Calculated properties

[DFT (LDA)] BN (space group Fmm2), sheet, thickness of 3 layers: cleavage energy E_cl = 0.15 J/m²
[PBE+D3(BJ)] Sb2Te3 (space group R-3m), sheet, thickness of 3 layers: cleavage energy E_cl = 0.48 J/m²